formula & space group & case & theory & remark & net magnetic moment μ [μB/atom] \\
\hline
AsBiGeZn & R3m & - & r²SCAN+rVV10 & - & 0.00 \\
Ca$_3$Fe$_{12}$O$_{48}$Ti$_{16}$V & R3 & - & r²SCAN+U & the magnetic order is undecided & 0.34 \\
IrMn$_2$O$_4$ & Imma & ordered, space group Imma, 62% unlike pairs & PBEsol & not the ground state & 1.02 \\
GeMnV$_2$ & Ama2 & - & r2SCAN & - & 0.21 \\